Computed values

Calculations on cubic Sr$_{21}$In$_{8}$Pb$_{7}$ in Fm-3m, No. 225 with DFT (r2SCAN) yield a bulk modulus under hydrostatic loading of 29.4 GPa.
Calculations on hilgardite-type Sr$_{2}$B$_{5}$O$_{9}$Cl with DFT (r2SCAN) yield a bulk modulus under hydrostatic loading of 71.8 GPa.